Calculated properties

1. vanadium diantimonide (space group No. 70): r²SCAN absolute local spin moment on V including SOC 1.58 μ_B